Calculated properties

| compound | symmetry | method | result |
|---|---|---|---|
| Y₃In₃TiTe₈ | R3̄m | r2SCAN+rVV10 | root-mean-square displacement of tellurium along the c axis at 298 K 0.110 Å; rms thermal displacement of Te atoms normal to the c axis at 298 K 0.106 Å |
| Ba2La2Se5 | Cmce | r2SCAN+rVV10 | rms displacement of Se along the a axis at 298 K 0.100 Å; rms displacement of Se along the b axis at 298 K 0.104 Å; root-mean-square displacement of selenium along the c axis at 298 K 0.101 Å |